Task: estimate the PBE+U result for orthorhombic Ba2ErNi4O8 (Cmmm, No. 65).
Answer: cell volume (30 atoms) 414.0 Å³

Task: estimate the PET-MAD-S 1.6 (machine-learned potential) result for orthorhombic BaSrPdAg3Ga4 (I212121, No. 24).
Answer: volume of the unit cell 885.1 Å³ and number of formula units Z 4

Task: estimate the r2SCAN meta-GGA result for orthorhombic Ag3Au2Sn (Fddd, No. 70).
Answer: conventional cell volume (Z = 8) 877.9 Å³

Q: What does RPBE give for rock-salt VC (Fm-3m)?
A: The unit cell volume is 73.28 Å³ and the number of formula units Z is 4.

Task: estimate the r2SCAN meta-GGA result for orthorhombic PbCu2O3 (Cmmm, No. 65).
Answer: unit-cell volume (Z = 2) 163.9 Å³ and volume per atom 13.66 Å³

Task: estimate the GGA-PBE result for hexagonal GaN (P63/mmc, No. 194).
Answer: volume of the conventional unit cell (4 atoms) 39.87 Å³

Q: What does rev-vdW-DF2 give for rhombohedral PbGeBiAs (R3m, No. 160)?
A: The volume of the unit cell (hexagonal axes) is 348.2 Å³ and the number of atoms in the cell is 12.

Q: What does MACE-MPA-0 (machine-learned potential) give for LiScO2 (P41212)?
A: The unit-cell volume (16 atoms) is 213.1 Å³ and the volume per atom is 13.32 Å³.

Task: estimate the MACE-MPA-0 (machine-learned potential) result for KBaRu2O6 (Pmmm).
Answer: volume of the unit cell 129.0 Å³ and number of atoms in the cell 10

Task: estimate the PBE+D3(BJ) result for GaNbS4 (P2/m).
Answer: unit cell volume 116.5 Å³, number of formula units Z 1 and volume per atom 19.42 Å³

Q: What does PW91 give for rocksalt NbC?
A: The unit cell volume is 91.83 Å³ and the number of atoms in the cell is 8.

Task: estimate the HSE06 hybrid DFT result for Th4N2As2SO (C222).
Answer: volume of the unit cell 423.6 Å³, number of atoms in the cell 20 and volume per atom 21.18 Å³

Q: What does GGA-PBEsol give for Cu3GeN (Pm-3m)?
A: The cell volume V (Z = 1) is 61.11 Å³ and the volume per atom is 12.22 Å³.

Q: What does GGA-PBEsol give for tetragonal LaCoSi (P4/nmm, No. 129)?
A: The cell volume V is 114.6 Å³ and the number of formula units Z is 2.

Task: estimate the r2SCAN meta-GGA result for TiNb2 (Cmmm).
Answer: volume of the unit cell (Z = 4) 211.9 Å³ and volume per atom 17.66 Å³

Q: What does SevenNet-l3i5 (machine-learned potential) give for LiSbO3 (R-3c)?
A: The volume of the conventional unit cell (hexagonal axes, 30 atoms) is 324.0 Å³ and the volume per atom is 10.80 Å³.